First-principles data

Q: What does r2SCAN give for hexagonal Al3PtZr2 (space group P63/mmc, hexagonal)?
A: The hull distance is 0.0 meV atom⁻¹, the E_coh is 5.53 eV/atom, the D(EF) is 0.56 per eV per atom, the band value of the electronic specific heat coefficient is 7.92 mJ/(mol K²), the D_calc is 7.38 g/cm³ and the spin-orbit-corrected formation energy per atom is -0.891 eV/atom.

Task: estimate the r2SCAN result for tetragonal V2BaAs2 (space group I4/mmm, tetragonal).
Answer: hull distance 0.0 meV atom⁻¹, E_coh 4.30 eV/atom, D(EF) 0.42 per eV per atom, band value of the electronic specific heat coefficient 4.90 mJ/(mol K²) and D_calc 5.81 g/cm³

Q: What does r2SCAN give for orthorhombic InAuCuPd (space group Pmmm, orthorhombic)?
A: The hull distance is 33 meV atom⁻¹, the E_coh is 3.74 eV/atom, the D(EF) is 0.37 per eV per atom, the band value of the electronic specific heat coefficient is 3.48 mJ/(mol K²), the D_calc is 12.49 g/cm³ and the spin-orbit-corrected formation energy per atom is -0.289 eV/atom.

Q: What does r2SCAN give for rhombohedral Fe6Si (space group R-3m, rhombohedral)?
A: The hull distance is 3 meV atom⁻¹, the E_coh is 4.80 eV/atom, the D(EF) is 0.64 per eV per atom, the band value of the electronic specific heat coefficient is 10.64 mJ/(mol K²) and the D_calc is 7.50 g/cm³.

Q: What does r2SCAN give for tetragonal Ga7InBa2 (space group P-4m2, tetragonal)?
A: The hull distance is 10 meV atom⁻¹, the E_coh is 3.13 eV/atom, the D(EF) is 0.23 per eV per atom, the band value of the electronic specific heat coefficient is 5.3 mJ/(mol K²) and the D_calc is 6.26 g/cm³.

Q: What does r2SCAN give for tetragonal Zn3Pd2Ir (space group P4/mmm, tetragonal)?
A: The hull distance is 9 meV atom⁻¹, the E_coh is 3.78 eV/atom, the D(EF) is 0.22 per eV per atom, the band value of the electronic specific heat coefficient is 3.12 mJ/(mol K²), the D_calc is 12.1 g/cm³ and the spin-orbit-corrected formation energy per atom is -0.480 eV/atom.

Q: What does r2SCAN give for orthorhombic Hf4YN6 (space group Cmcm, orthorhombic)?
A: The hull distance is 0.0 meV atom⁻¹, the E_coh is 7.27 eV/atom, the D(EF) is 0.10 per eV per atom, the band value of the electronic specific heat coefficient is 2.4 mJ/(mol K²), the D_calc is 10.79 g/cm³ and the spin-orbit-corrected formation energy per atom is -1.965 eV/atom.

Q: What does r2SCAN give for Sc7Zr5 (space group Cm)?
A: The hull distance is 69 meV atom⁻¹, the E_coh is 4.66 eV/atom, the D(EF) is 1.16 per eV per atom, the band value of the electronic specific heat coefficient is 32.9 mJ/(mol K²) and the D_calc is 4.43 g/cm³.

Q: What does r2SCAN give for monoclinic Pd7Fe5 (space group C2/m, monoclinic)?
A: The hull distance is 34 meV atom⁻¹, the E_coh is 4.44 eV/atom, the D(EF) is 0.63 per eV per atom, the band value of the electronic specific heat coefficient is 17.8 mJ/(mol K²) and the D_calc is 10.13 g/cm³.

Task: estimate the r2SCAN result for SrCu2Ge2 (space group P4/nmm).
Answer: hull distance 45 meV atom⁻¹, E_coh 3.83 eV/atom, D(EF) 0.39 per eV per atom, band value of the electronic specific heat coefficient 4.60 mJ/(mol K²) and D_calc 6.49 g/cm³

Q: What does r2SCAN+rVV10 give for monoclinic CeTlCs2Se4 (space group P2/m, monoclinic)?
A: The hull distance is 86 meV atom⁻¹, the E_coh is 3.73 eV/atom, the D(EF) is 0.83 per eV per atom, the band value of the electronic specific heat coefficient is 15.76 mJ/(mol K²), the D_calc is 5.73 g/cm³ and the spin-orbit-corrected formation energy per atom is -1.345 eV/atom.

Task: estimate the r2SCAN result for cubic Al16Ni7Hf6 (space group Fm-3m, cubic).
Answer: hull distance 0.0 meV atom⁻¹, E_coh 5.07 eV/atom, D(EF) 0.35 per eV per atom, band value of the electronic specific heat coefficient 23.8 mJ/(mol K²), D_calc 7.45 g/cm³ and spin-orbit-corrected formation energy per atom -0.652 eV/atom

Task: estimate the r2SCAN result for TbAuAl (space group Pnma) (remark: 4f levels left out).
Answer: hull distance 0.0 meV atom⁻¹, D(EF) 0.51 per eV per atom, band value of the electronic specific heat coefficient 3.60 mJ/(mol K²), D_calc 10.19 g/cm³ and spin-orbit-corrected formation energy per atom -0.889 eV/atom

Task: estimate the r2SCAN result for hexagonal In3Au2CuSc3 (space group P-62m, hexagonal).
Answer: hull distance 0.0 meV atom⁻¹, E_coh 4.01 eV/atom, D(EF) 0.23 per eV per atom, band value of the electronic specific heat coefficient 4.86 mJ/(mol K²), D_calc 8.83 g/cm³ and spin-orbit-corrected formation energy per atom -0.697 eV/atom

Task: estimate the r2SCAN result for tetragonal Zn4Pd3Mn (space group P4/mmm, tetragonal).
Answer: hull distance 22 meV atom⁻¹, E_coh 3.13 eV/atom, D(EF) 0.37 per eV per atom, band value of the electronic specific heat coefficient 6.88 mJ/(mol K²) and D_calc 9.40 g/cm³

Task: estimate the r2SCAN result for trigonal GaVNbC (space group P-3m1, trigonal).
Answer: hull distance 35 meV atom⁻¹, E_coh 5.95 eV/atom, D(EF) 0.57 per eV per atom, band value of the electronic specific heat coefficient 5.36 mJ/(mol K²) and D_calc 7.10 g/cm³